First-principles data

## trigonal ordered CdS0.25Te0.75 (P3m1)
optB88-vdW results
cell volume V (8 atoms): 272.5 Å³

## monoclinic CdSTe5Zn5 (Cm)
r2SCAN meta-GGA results
volume of the unit cell (Z = 2): 671.2 Å³

## Ge4Se3S (Pm-3m)
DFT (PBE) results
unit-cell volume: 176.7 Å³
number of formula units Z: 1

## PdAu4 (Immm)
EAM (force field) results
unit cell volume: 165.2 Å³
number of atoms in the cell: 10